Computed values

formula  symmetry  theory  remark  result
InGa2Al3P6  P3m1  PET-OMAD-S (machine-learned potential)  -  unit cell volume 253.6 Å³; number of formula units Z 1
Mo2TiCrN4  Imma  DFT-r2SCAN  doubtful  unit cell volume 311.4 Å³; number of atoms in the cell 32
CsKAuP  P2_1/m  DFT-r2SCAN  -  unit cell volume (8 atoms) 254.2 Å³
RuNiGaSi  Pmmm  DFT-PBEsol  -  unit cell volume (Z = 1) 49.00 Å³; volume per atom 12.25 Å³
ordered Ge0.5Si0.5O2  Pmn2_1  MACE-MPA-0 (machine-learned potential)  -  unit cell volume 106.6 Å³; number of atoms in the cell 12
rock-salt LaSe  Fm-3m  DFT-r2SCAN  -  unit cell volume 227.6 Å³; number of atoms in the cell 8
YGaN2  P-3m1  DFT-r2SCAN  -  unit cell volume (12 atoms) 144.5 Å³; volume per atom 12.05 Å³
In2GaAlO4  P-3m1  DFT-PBE  -  unit cell volume 101.7 Å³; number of formula units Z 1